DFT results

When holes in the valence band of tetragonal arsenic(V) oxide is calculated with r2SCAN + spin-orbit coupling (remark: The holes are so heavy that they may hop rather than move in bands, which the calculation assumes), the Seebeck coefficient S at T = 900 K and doping concentration 1e+18 cm⁻³ is 799 uV/K, the Seebeck coefficient S at T = 900 K and doping concentration 1e+19 cm⁻³ is 600 uV/K, the Seebeck coefficient S at T = 900 K and doping concentration 1e+20 cm⁻³ is 402 uV/K and the Seebeck coefficient S at T = 900 K and doping concentration 1e+21 cm⁻³ is 206 uV/K. We ran r2SCAN+rVV10 with HSE06 band edges on the point defect Se_{Cd} in Cd2TeSe (P-4m2) (remark: further charges may be stable) and found that its zero-phonon line (ZPL) for electron capture at q = +1 is 1.19 eV, its Franck-Condon shift d_FC for capture of an electron by a center of charge +1 is 0.50 eV, its mean phonon energy of the q → q − 1 electron-capture transition with q = +1 is 15 meV, its lower bound to the Huang-Rhys S factor for electron capture at a centre in charge state +1 is 32.9, its classical CC-diagram barrier to nonradiative electron trapping by a defect of charge +1 is 0.24 eV and its luminescence band maximum for radiative capture of an electron by the defect with charge +1 is 0.69 eV. When AgCuZnSnSe4 (I-4) is calculated with r2SCAN+rVV10, the bulk elastic modulus is 62 GPa. When the point defect O_{N} in PNF2 (Cmc21) is calculated with HSE06 hybrid DFT, the charge-state transition level (-1/+1) referenced to the VBM is 3.91 eV and the charge-state transition level (-1/+1) under the CBM is 3.75 eV. We ran r2SCAN meta-GGA on Au8ZnGa2 (P-1) and found that its bulk elastic modulus is 124 GPa. When La2GaAl (Amm2) is calculated with r2SCAN meta-GGA, the EFG tensor eigenvalue V_zz for Ga is -0.96 ×10²¹ V/m², the Ga-site field-gradient asymmetry parameter is 0.36, the modulus of the gallium nuclear quadrupole coupling e²Qq/h is 3.95 MHz, the frequency of the uppermost Ga NQR line is 2.02 MHz, the EFG tensor eigenvalue V_zz for Al is -0.56 ×10²¹ V/m² and the Al-site field-gradient asymmetry parameter is 0.92. We ran HISS on MgCu2SnTe4 (I-4) and found that its theoretical band gap E_g is 0.96 eV. We ran r2SCAN meta-GGA on NdAuSb (P63/mmc) and found that its average Nd Bader charge is 1.63 e, its average Au Bader charge is -0.95 e and its average Sb Bader charge is -0.68 e. We ran DFT (PBEsol) on MoPd4 (I4/m) and found that its electronic DOS in a window of about ±0.2 eV centered on the Fermi energy is 0.816 states/eV per atom. We ran HSE06 hybrid DFT on a N_{O}-H_{i} pair in tetragonal germania (remark: shallow levels aren't counted) and found that its lower limit of the stable charge-state range is 0 e. When cobalt(II) hexafluorosilicate (R-3) is calculated with r2SCAN+U, the Co phonon band center is 215 cm⁻¹, the Si phonon band center is 565 cm⁻¹ and the F phonon band center is 366 cm⁻¹. When Cs2K2CdAsP (R-3m) (R-3m-type order, 0% pairs of dissimilar atoms) is calculated with MS1, the theoretical band gap E_g is 1.09 eV. When Mg2Ni3P (R-3m) is calculated with r2SCAN meta-GGA, the hyperbolic bandwidth is 0.00 eV and the absorptive part ε_2 of the interband dielectric function averaged from 800 to 2500 nm is 36. When TiSn2O4 (P42/mbc) is calculated with r2SCAN, harmonic, the highest r2SCAN phonon frequency is 654 cm⁻¹, the r2SCAN frequency of the softest cell-doubling mode (imaginary shown as negative) is 14 cm⁻¹, the upper edge divided by lower edge of the lowest-frequency gap in the r2SCAN phonon spectrum (set to 1 without a gap) is 1 and the C_V per unit volume at 298 K (r²SCAN, harmonic) is 2.175 MJ/(m³·K). When Ni9CuZn2 (P4/mmm) is calculated with r2SCAN meta-GGA, the 3d-projected local density of states at the Fermi level per eV per nickel atom is 0.71, the 3d-projected local density of states at the Fermi level per eV per copper atom is 0.26 and the 3d-projected local density of states at the Fermi level per eV per zinc atom is 0.021. When YRuGa5 (P4/mmm) is calculated with r2SCAN meta-GGA, the shear modulus G is 55.9 GPa, the Young's modulus of elasticity is 141 GPa, the Poisson's ratio is 0.26, the density ρ is 7.09 g/cc, the bulk modulus under hydrostatic loading is 96.9 GPa and the A^U is 0.30. When Ni9CuGa2 (P4/mmm) is calculated with r2SCAN meta-GGA, the n(Ni 3d) per atom summed over filled states is 8.8, the barycentre of the filled part of the Ni 3d band referenced to the Fermi energy is -2.00 eV, the n(Cu 3d) per atom summed over filled states is 9.7, the barycentre of the filled part of the Cu 3d band referenced to the Fermi energy is -3.10 eV, the n(Ga 4s) per atom summed over filled states is 1.3 and the barycentre of the filled part of the Ga 4s band referenced to the Fermi energy is -7.64 eV. We ran r2SCAN+rVV10 on Pd4BiSb12 (Im-3) and found that its stiffness matrix element C11 is 136 GPa, its stiffness matrix element C12 is 56.7 GPa and its stiffness matrix element C44 is 21.3 GPa. When YAg2Zn2 (I4/mmm) is calculated with r2SCAN meta-GGA, the lowest Γ-point phonon frequency excluding acoustic modes (imaginary reported as negative) is 94.25 cm⁻¹. When CaAu7In2Si2 (C2/m) is calculated with r2SCAN meta-GGA, the real relative permittivity (n² − k²) at 633 nm is -11 and the optical dielectric constant (imaginary part, 633 nm) is 19. We ran r2SCAN+rVV10 on cubic CaS(100) deposited on defect chalcopyrite ZnIn2Se4(100) and found that its interface separation energy is 0.278 J/m2, its minimum distance across the interface d_min is 3.26 Å and its dipole potential step across the interface is -0.367 eV. When TaMo5 (Cmmm) is calculated with r2SCAN meta-GGA, the 5d-projected local density of states at the Fermi level per eV per tantalum atom is 0.41 and the 4d-projected local density of states at the Fermi level per eV per molybdenum atom is 0.39. We ran rVV10 on the point defect Nb_{Ta} in TaPtSe3Te (Cm) (with 25% niobium) and found that its electronic DOS in a window of about ±0.4 eV centered on the Fermi energy is 0.505 states/eV per atom. When Tl2MnScO6 (P1) is calculated with r2SCAN meta-GGA, the magnitude of the spin contribution to the manganese magnetic moment in the presence of SOC is 3.22 Bohr magnetons.